Simulation summary

Formula & Symmetry & Method & Remark & Average electron effective mass [m₀] \\
\hline
Na2CdPbS2Se2 & Fmm2 & PBEsol+D3 & doubtful: the gap is so narrow that the bands may be inverted & 0.17 \\
MnCr2TiSe6 & R3 & r2SCAN & - & 2.00 \\
PtNaPS2O2 & #46 & PBEsol & doubtful & 1.68 \\
NiSnBr6 & P-31c & r2SCAN+U+rVV10 & - & 1.60 \\
Pt3FeKO8 & #8 & r2SCAN & - & 9.80 \\
CaFe2O7B2 & #155 & r2SCAN+U & - & 50.00 \\
ZrMg2S4 & #12 & PBEsol & doubtful & 0.68 \\
KLiTlCl3 & P21/m & r2SCAN+rVV10 & - & 1.30 \\
CrRb3H6 & #225 & N12 & - & 0.83 \\
Sn2CdPbSe4 & #12 & MS-PBEl & - & 0.18 \\
Ra2PoF8 & #44 & r2SCAN & - & 3.40 \\
Ca2BN2F & #62 & r2SCAN & - & 0.78 \\